DFT results

| formula | symmetry | case | theory | remark | result | lab value |
|---|---|---|---|---|---|---|
| AcBiOSe2 | No. 129 | - | r²SCAN+rVV10 shifted to the HSE06 gap | - | calculated E_onset − Eg 0.00 eV; photon energy hν at the 10 per micron onset of direct absorption 1.41 eV; α at 589 nm (direct transitions only) 48 per μm; ideal solar cell efficiency for a 0.5 μm thick absorber with direct absorption only 31.5 % | - |
| NiPtCl6 | No. 163 | - | r²SCAN+U+rVV10 | - | avg. Bader vol. (Ni) 10.0 Å3; avg. Bader vol. (Pt) 14.2 Å3; avg. Bader vol. (Cl) 25.5 Å3 | - |
| FrYTe2 | P63/mmc | - | DFT-PBEsol | - | mean atomic volume 38.5 Å3/atom | - |
| Al6Si5 | No. 167 | P = 10 GPa | DFT-PBEsol | - | me* 0.21 m_e | - |
| Y3WB7 | No. 63 | electrons in the conduction band | r²SCAN + spin-orbit coupling | The undoped crystal's own electrons and holes change the coefficient by 10 μV/K or more up to 10²¹ per cm³ at 300 K, up to 10²¹ at 600 K and up to 10²¹ at 900 K, and the second set's often at heavier doping and lower temperature too. Those values hang on the overlap, and on giving electrons and holes the same relaxation time. r2SCAN can close a real gap. HSE06 gives these bands no gap | thermoelectric power (TEP) at 600 K with doping of 1e+18 per cubic centimetre -7 μV K⁻¹; thermoelectric power (TEP) at 600 K with doping of 1e+19 per cubic centimetre -7 μV K⁻¹; thermoelectric power (TEP) at 600 K with doping of 1e+20 per cubic centimetre -12 μV K⁻¹; thermoelectric power (TEP) at 600 K with doping of 1e+21 per cubic centimetre -40 μV K⁻¹ | - |
| Ag6Au3In2 | C2/m | - | DFT-r2SCAN | - | bare plasma frequency ωpl 7.31 eV; Fermi-surface rms average of vF 11.8 ×10⁵ m/s; λ × ρ0 11.2 ×10⁻¹⁶ Ω m²; smallest principal plasma frequency 6.66 eV; largest intraband plasma frequency 7.85 eV; ρ × λ (best axis) 9.81 ×10⁻¹⁶ Ω m² | - |
| ScWN3 | R3c | - | DFT-r2SCAN | - | magnetic moment 0.00 μ_B/atom | - |
| LaNiRhGaP | No. 129 | - | DFT-r2SCAN | - | Fermi-level density of states 0.78 per eV per atom | - |
| Na2SiSO6 | No. 146 | - | r²SCAN+D3(BJ) | doubtful | hole conductivity effective mass (directional harmonic mean) 6.606 m_e | - |
| Cs3Ge2Br9 | No. 156 | - | r²SCAN+rVV10 | - | me* 0.58 m_e | - |
| BaYbFe4O7 | P21 | - | r²SCAN+U | - | NN Fe–O separation 1.88 Å; NN Yb–O separation 2.23 Å; NN Ba–O separation 2.73 Å | - |
| TiN(001)/baddeleyite-type HfO2(111) | - | - | r²SCAN+rVV10 with HSE06 band edges | - | Schottky barrier to the conduction band 1.00 eV | TiN on HfO2: Schottky barrier for electrons 2.6 eV (polycrystalline ALD film) |
| Er2(SeO3)3 | No. 2 | - | DFT-HSE06 | 4f levels left out | calculated energy gap 5.50 eV | - |
| Ti3MoN4 | No. 221 | - | r²SCAN+DMFT at 600 K with a fixed double counting | - | magnetic-ion contribution to the states at the poorer edge of the DMFT gap (0 if there is no gap or a wide band sets it) 0.00 % | - |
| ScMo5 | No. 65 | - | DFT-r2SCAN | - | intrinsic resistivity at 300 K 9.1 uOhm cm | - |
| CuHg2InS4 | No. 31 | Hg on the In site, growth conditions most conducive to defect formation | r²SCAN with HSE06 band edges | - | ΔEf(q = +1) with the Fermi energy at the VBM 1.23 eV; ΔEf(q = 0) with the Fermi energy at the VBM 0.90 eV; ΔEf(q = -1) with the Fermi energy at the VBM 0.93 eV | - |
| Zr5Ir2 | No. 15 | - | DFT-r2SCAN | - | lightness (L*) 78; a* value 0.00; CIELAB b* 6; C* 6 | - |
| alpha-WB | I41/amd | - | r²SCAN+rVV10 | - | density of electronic states g(E) within roughly 0.2 eV on either side of the Fermi level 0.280 states/eV per atom | - |
| Rb2NaAsCl6 | I4/m | - | r²SCAN+rVV10 | - | distance to the convex hull 21 meV per atom; cohesive energy Ec 3.10 eV/atom; ρ_calc 2.94 g/cm^3 | - |
| CaMnTi(PO4)3 | Cc | - | r²SCAN+U | without LO-TO splitting | ω_max(Γ) 1196 cm^-1 | - |
| ScZr2Sb | No. 131 | (1 0 1) surface | DFT-PBEsol | - | γ_surf 1.38 J m-2 | - |
| Fe2Co7Pt3 | No. 8 | -3% isotropic strain within the (001) plane | DFT-PBEsol | - | largest Co–ligand distance in the first coordination shell 2.794 Å; strain component in the direction normal to (001) 2.408 % | - |
| CrMoN2 | No. 123 | P = 6 GPa | DFT-PBEsol | - | mean atomic volume 9.1 Å3/atom | - |
| RbI2 | I4/mmm | - | optB88-vdW | - | lowest q = 0 optical phonon frequency ν_opt (minus sign if imaginary) 18.33 cm^-1 | - |